First-principles data

Compound & Symmetry & Theory & Result \\
\hline
Nb$_2$W$_3$ & C2/m & PBEsol & unit cell volume (Z = 2) 162.8 Å³; volume per atom 16.28 Å³ \\
Ge$_3$Te$_4$ & R$\bar{3}$m & r²SCAN+D4 & volume of the conventional unit cell (hexagonal axes, 21 atoms) 575.6 Å³; volume per atom 27.41 Å³ \\
AlAs$_3$Ga$_2$ & Imm2 & CHGNet 0.3.0 (machine-learned potential) & cell volume V (12 atoms) 284.3 Å³ \\
Ag$_3$As$_2$Cs$_3$ & R$\bar{3}$m & r²SCAN & unit-cell volume (hexagonal axes, Z = 3) 802.6 Å³ \\
AlLa$_3$Te$_6$ & Cmc2$_1$ & r²SCAN & unit cell volume 1461 Å³; number of formula units Z 4 \\
CuHfNaSe$_3$ & Pnma & PET-OMat-S (machine-learned potential) & unit cell volume (24 atoms) 543.0 Å³ \\
SbScSeTe$_2$ & R3m & PBE+D3(BJ) & cell volume (hexagonal axes) 416.1 Å³; number of atoms in the cell 15 \\
Ca3PdN & Pm-3m & r²SCAN+rVV10 & unit cell volume 107.7 Å³; number of formula units Z 1 \\
Mo$_2$N & I4$_1$/amd & HSE06+D3 & conventional cell volume (Z = 4) 136.4 Å³ \\
F$_8$Li$_5$Lu & I$\bar{4}$m2 & r²SCAN+SOC & volume of the unit cell (Z = 2) 271.4 Å³ \\
KSe$_4$SiY & P2$_1$ & PBEsol & unit-cell volume 382.5 Å³; number of atoms in the cell 14; volume per atom 27.32 Å³ \\
BaNb$_7$O$_9$ & P4/mmm & r²SCAN & conventional cell volume 219.6 Å³; number of atoms in the cell 17 \\